Simulation summary

MnRh (Pm-3m) | revPBE (remark: other calculations of this phase find no net moment) | magnetic moment per formula unit 4.11 μB